Computed values

Within r2SCAN + spin-orbit coupling, VPd14Ag [P4/mmm] is found to have a local orbital moment on V for spin quantisation along the c axis of -0.001 μB.
Within r2SCAN+U, NaVMo2O8 [C2/m, #12] is found to have a magnetization of 0.13 T.
Electrons as charge carriers in Ba2YAuO6 [Fm-3m, #225] was studied in r2SCAN + spin-orbit coupling, where its absolute Seebeck coefficient S(T = 900 K) at doping level N = 1e+18 cm⁻³ equals -770 μV/K, its absolute Seebeck coefficient S(T = 900 K) at doping level N = 1e+19 cm⁻³ equals -572 μV/K, its absolute Seebeck coefficient S(T = 900 K) at doping level N = 1e+20 cm⁻³ equals -374 μV/K and its absolute Seebeck coefficient S(T = 900 K) at doping level N = 1e+21 cm⁻³ equals -183 μV/K.
TiPdGe [P6_3mc, #186] was studied in r2SCAN meta-GGA, where its magnetic moment equals 0.00 Bohr magnetons per atom.
the YbPd(111)/Pd(111) interface was studied in r2SCAN+rVV10, where its work of separation equals 3.28 J m⁻² and its smallest cross-interface atomic separation equals 2.68 Å.
The (100) surface of Pd3B [Pnma] (ending in Pd over B) was studied in r2SCAN meta-GGA, where its γ_surf equals 1.91 J m⁻².
Within r2SCAN meta-GGA, CaCoIn4 [Pmma, #51] is found to have a formation energy from the elements of -0.24 eV/atom.
Within r2SCAN+rVV10 and r2SCAN, BiTeSe [C2/m, #12] is found to have a hole polaron coupling constant (Froehlich alpha) of 0.422, a hole-polaron binding energy E_b of 6.1 meV, a polaronic hole mass of 0.13 m₀ and an averaged LO-phonon energy E_LO of 14 meV.